{"formula": "ordered SrSe2.5S0.5", "sg": "No. 1", "xc": "DFT-HSE06", "remark": "doubtful: it includes the strain energy of another functional's geometry", "energy of mixing from SrSe3 and SrS3 in the Pc structure [meV/atom]": 18.67}